Computed values

We ran r²SCAN with HSE06 band edges on a missing N atom in Li$_8$N$_2$Se (I4$_1$md) (under the most favorable growth conditions for the defect) and found that its formation energy with Fermi level at valence band top (charge +3) is -2.54 eV, its formation energy with Fermi level at valence band top (charge +2) is -1.95 eV, its formation energy with Fermi level at valence band top (charge +1) is -0.71 eV, its formation energy with Fermi level at valence band top (charge 0) is 2.23 eV and its formation energy with Fermi level at valence band top (charge -1) is 5.46 eV.

When α-PbO (P4/nmm) is calculated with r²SCAN+rVV10, the electron density of states mass is 0.53 m_e, the effective density of conduction states at 300 K is 9.8e+18 per cm³, the distance to the next conduction band is 0.00 eV, the hole mass is 2.0 m_e, the hole density of states mass is 4.2 m_e and the effective density of valence states at 300 K is 2.2e+20 per cm³.

We ran r²SCAN+rVV10 on P$_4$Sr$_3$ (Fdd2) (absolute temperature 300 K) and found that its cubic forces at classical thermal displacements percent of harmonic is 21, its four phonon percent of heat carrying phonons scattering is 6 and its tunnelling percent of conductivity is 6.

We ran DFT-r2SCAN on Co$_6$Ge$_6$Mg (P6/mmm) and found that its mean Bader charge (Mg) is 1.66 e, its mean Bader charge (Co) is -0.19 e and its mean Bader charge (Ge) is -0.09 e.

We ran DFT-PBEsol on the (010) surface of C54 Si$_2$Ti and found that its work function is 4.65 eV. Experimentally, Si2Ti (Fddd) has a work function of 4 eV.

When AgLaSr$_2$Te$_4$ (P2/m) is calculated with r²SCAN+rVV10, the bulk modulus is 42 GPa.

We ran r²SCAN+rVV10 with HSE06 band edges on an AlInAs$_2$ (100) [zincblende (110)]/InGaP$_2$ (112) [zincblende (110)] heterostructure, fit 4 (remark: not checked against measurements) and found that its valence offset (film less substrate) is 0.30 eV and its conduction offset (film less substrate) is -0.08 eV.

When Fe$_4$SnTi (F$\bar{4}$3m) is calculated with DFT-r2SCAN, the calculated band gap is 0.00 eV.

We ran DFT-r2SCAN on Li2SrGeS4 (I-42m) and found that its hole mass (in the ab plane) is 0.79 m_e and its hole mass (along c) is 1.4 m_e.

When K$_2$NiO$_6$P$_2$ (R$\bar{3}$m) is calculated with r²SCAN+U, the largest spin moment within a sphere is 1.76 μB.

We ran DFT-r2SCAN on Be4B on Si(111) and found that its interface energy is 1.27 J/m².

We ran DFT-r2SCAN on GaN$_2$Sc$_4$Si (P$\bar{6}$m2) and found that its absorption of a small sphere in water (400 to 700 nm) is 22 μm²/μm³ and its absorption of a small sphere in water (700 to 1350 nm) is 4.8 μm²/μm³.

When GaLa$_2$NiO$_6$ (C2/m) (magnetic moments reversed on every other (001) plane) is calculated with GAM, the net moment is 0.00 μB per atom.

When In$_{11}$Ni$_6$Pr$_5$ (Cmmm) is calculated with DFT-r2SCAN, the electrons per atom (filled shells, Pr 5d) is 2.3, the band centre from the Fermi level (filled shells, Pr 5d) is -2.35 eV, the electrons per atom (filled shells, Ni 3d) is 8.9, the band centre from the Fermi level (filled shells, Ni 3d) is -1.80 eV, the electrons per atom (filled shells, In 5s) is 1.1 and the band centre from the Fermi level (filled shells, In 5s) is -5.98 eV.

When CuKS$_2$SeTi (P2$_1$/m) is calculated with DFT-HSE06, the calculated band gap is 0.53 eV.

We ran DFT-r2SCAN on Au$_4$Sr$_2$Zn$_5$ (Fmmm) and found that its resistivity times mean free path along worst axis is 19.7 ×10⁻¹⁶ Ω m².

When Rb2CeThS4 (P2/m) is calculated with r²SCAN+rVV10, the field gradient Vzz (Th) is 11.5 ×10²¹ V/m², the field gradient's asymmetry (Th) is 0.32, the quadrupole coupling size (Th) is 862 MHz and the highest NQR line (Th) is 254 MHz.

When electron carriers in In$_2$O$_7$P$_2$ (P2$_1$/c) is calculated with r²SCAN with spin–orbit coupling, the Seebeck coefficient at 300 K (doping 1e+18 per cm³) is -558 μV/K, the Seebeck coefficient at 300 K (doping 1e+19 per cm³) is -361 μV/K, the Seebeck coefficient at 300 K (doping 1e+20 per cm³) is -175 μV/K and the Seebeck coefficient at 300 K (doping 1e+21 per cm³) is -54 μV/K.

When Be$_3$PtTe$_4$ (P4$_2$/mmc) is calculated with DFT-HSE06, the calculated least direct gap is 2.60 eV.

When a neutral missing O atom in Cr$_2$LiO$_8$Sc (C2/m) is calculated with r²SCAN+U, the change of the net moment by a vacancy is 2 μB.

When a neutral missing Fe atom in As$_2$BaFeMn (I$\bar{4}$m2) (cell size N$_{atoms}$ = 25) is calculated with DFT-r2SCAN, the mean outward shift of the defect site's first shell of neighbours is 0.034 Å and the largest shift of a host atom is 0.106 Å.

We ran r²SCAN+rVV10 on a-As-Se-Ge (34 at.% Se and 20 at.% Ge, balance As) (remark: a learned potential made the glass) and found that its electronic dielectric constant is 10.2 and its static dielectric constant is 14.1.

We ran DFT-r2SCAN on Ba$_4$Ga$_6$O$_{12}$S (I$\bar{4}$3m) and found that its mean phonon frequency (Ba) is 92 cm-1, its mean phonon frequency (Ga) is 258 cm-1, its mean phonon frequency (O) is 428 cm-1 and its mean phonon frequency (S) is 166 cm-1.

When Si (111) covered by RhSi is calculated with r²SCAN with HSE06 band edges (remark: this method failed a lab check: a barrier's change between two contacts on one III–V crystal; this method failed a lab check: a barrier's change between two nitrides or other such compounds on Si or Ge), the electron barrier is 0.589 eV and the hole barrier is 0.530 eV. In experiments on RhSi on Si, the Schottky barrier for electrons is 0.69 eV ((100) face, n-type) and the Schottky barrier for holes is 0.34 eV (p-type).

When F$_6$IrPd (R$\bar{3}$) is calculated with r²SCAN and HSE06, the highest polar longitudinal frequency is 640 cm-1.

We ran DFT-r2SCAN on the (121) surface of Ga$_2$Se$_5$ (I4/m) and found that its surface energy is 0.23 J/m².

When Mg6GeO8 (Fm-3m) is calculated with r²SCAN with HSE06 band edges, the p type limit above valence band is 2.11 eV and the n type limit below conduction band is 1.26 eV.

We ran DFT-r2SCAN on In$_2$LaY (Pmmm) and found that its mean field temperature is 156 K, its Curie Weiss temperature is 140 K and its magnon bandwidth is 484 meV.

We ran r²SCAN+rVV10 on tetragonal TlGdSe$_{4}$ (P4/nbm) and found that its electrons per atom (filled shells, Se 4p) is 4.3 and its band centre from the valence band top (filled shells, Se 4p) is -3.16 eV.

When Mg$_2$Rh$_3$Sn$_2$ (R$\bar{3}$m) is calculated with DFT-r2SCAN, the calculated band gap with spin-orbit coupling is 0.00 eV.

When Ir$_3$MgSb$_4$Sr$_2$ (P$\bar{4}$m2) is calculated with DFT-r2SCAN, the mean Bader basin volume (Sr) is 19.0 Å³, the mean Bader basin volume (Mg) is 6.5 Å³, the mean Bader basin volume (Ir) is 27.0 Å³ and the mean Bader basin volume (Sb) is 26.5 Å³.

When As$_4$La$_5$P (Immm) is calculated with r²SCAN+rVV10, the shear modulus is 45.5 GPa, the Young's modulus is 113 GPa, the Poisson ratio is 0.24, the density is 5.85 g/cm³, the hydrostatic bulk modulus is 72.9 GPa and the universal anisotropy index is 0.73.